At the DFT-LDA level, Pt$_{5}$Co$_{3}$ [P4/mmm] shows a net magnetic moment μ of 0.92 μ_B/atom. According to r2SCAN+rVV10, CrP$_{2}$S$_{6}$ [R3] has a net magnetic moment μ of 0.22 μ_B/atom. According to r²SCAN, Ba2Hg3Pd7O14 [C2/m] has a net magnetic moment μ of 0.01 μ_B/atom. At the r2SCAN+U level, VMgFrF$_{6}$ [Imma] shows a net magnetic moment μ of 0.00 μ_B/atom. At the r²SCAN level, Ca4CuHf3O12 [P-1] (remark: the magnetic order is undecided) shows a net magnetic moment μ of 0.05 μ_B/atom. At the HSE level, ULi$_{3}$N$_{3}$ [P$\bar{3}$1m] shows a net magnetic moment μ of 0.00 μ_B/atom. According to r²SCAN, Zr$_{4}$Mg$_{2}$O [C2/m] has a net magnetic moment μ of 0.00 μ_B/atom. According to r²SCAN, In$_{3}$Ge$_{2}$ [R$\bar{3}$m] has a net magnetic moment μ of 0.00 μ_B/atom.